Simulation summary

## Cr₃Mn₂NaS₈ in R3m
DFT-r2SCAN results
site moments (Cr): 2.73 μB

## a-O₆₆.₆₇Ti₃₃.₃₃, Cl-for-O substitution (Cl_O), mean value for the sites sampled
DFT-HSE06 results
remark: this method missed its lab check; a learned potential made the glass
vertical level above valence band (charge 0 to +1): 2.50 eV
vertical level below conduction band (charge 0 to +1): 1.74 eV